First-principles data

With r²SCAN with HSE06's shift, we obtain for a-Ta0.92Zr0.08O2.46 (remark: a learned potential made the glass) a calculated Tauc band gap of 4.687 eV and a refractive index n at λ = 633 nm of 2.098.